First-principles data

formula & space group & theory & result \\
\hline
rhombohedral LaYCo$_{17}$ & #160 & DFT-r2SCAN & magnetisation 1.37 T; spin polarisation at Fermi level -67 % \\
NiRh3Ir3 & P63/m & DFT-r2SCAN & magnetisation 0.26 T; spin polarisation at Fermi level 6 % \\
orthorhombic Fe$_3$P$_6$O$_{20}$ & #20 & r2SCAN+U & magnetisation 0.17 T \\
orthorhombic Sr$_6$Zn$_2$Al & #71 & DFT-r2SCAN & magnetisation 0.002 T; spin polarisation at Fermi level 2 % \\
cubic Li$_4$PbCu$_3$F$_{12}$ & #204 & r2SCAN+U & magnetisation 0.17 T \\
MoPt12Cu3 & P4/mmm & DFT-r2SCAN & magnetisation 0.015 T; spin polarisation at Fermi level 5 % \\
tetragonal Ba$_2$Rh$_4$Sn$_3$Bi & #115 & DFT-r2SCAN & magnetisation 0.016 T; spin polarisation at Fermi level 16 % \\
LiCeIn2Cl6 & C2/m & r2SCAN+U & magnetisation 0.041 T \\
cubic NbMnCoRu & #216 & DFT-r2SCAN & magnetisation 1.04 T; spin polarisation at Fermi level 57 % \\
tetragonal CaNiCoF$_6$ & #102 & r2SCAN+U & magnetisation 0.10 T \\
tetragonal Ca$_2$NpF$_8$ & #139 & r2SCAN+U & magnetisation 0.21 T \\
monoclinic K$_3$Na$_2$AgF$_9$ & #12 & DFT-r2SCAN & magnetisation 0.051 T; spin polarisation at Fermi level 100 % \\
cubic Ba$_4$As$_3$ & #220 & r2SCAN+rVV10 & magnetisation 0.016 T; spin polarisation at Fermi level -20 % \\
trigonal Cs$_2$PuF$_6$ & #164 & DFT-r2SCAN & magnetisation 0.25 T \\
Na2TlTiCl6 & P1 & r2SCAN+U+rVV10 & magnetisation 0.045 T \\
BaSn2F11 & Cmmm & DFT-r2SCAN & magnetisation 0.044 T \\
rhombohedral K$_3$Pu$_3$SnS$_8$ & #166 & r2SCAN+rVV10 & magnetisation 0.41 T; spin polarisation at Fermi level 84 % \\
orthorhombic TaMnCo & #74 & DFT-r2SCAN & magnetisation 0.93 T; spin polarisation at Fermi level -1 % \\
orthorhombic K$_2$VBr$_4$ & #65 & r2SCAN+U+rVV10 & magnetisation 0.14 T \\
tetragonal Na$_2$NbF$_6$ & #136 & DFT-r2SCAN & magnetisation 0.091 T \\
monoclinic K$_3$Ce$_2$NpSe$_6$ & #12 & r2SCAN+rVV10 & magnetisation 0.19 T \\
trigonal Tl$_3$MnV$_2$F$_9$ & #164 & r2SCAN+U & magnetisation 0.26 T \\
triclinic Tl$_2$MnPuCl$_8$ & #2 & r2SCAN+U & magnetisation 0.28 T \\
orthorhombic CoIr$_3$ & #59 & DFT-r2SCAN & magnetisation 0.63 T; spin polarisation at Fermi level -16 % \\